We ran VASP (PBEsol with hybrid band edges) on SnS with 10^18.8 thallium dopant atoms per cubic centimetre, synthesized at 350 °C with the anion share set to 1 and found that its log10 of the p-type carrier density in 1/cm³ is 18.87, its thermal ionisation energy of the acceptor is 0.00175 eV, its base-10 logarithm of the equilibrium solubility in cm⁻³ is 20.09 and its dopant supersaturation is -0.357 eV.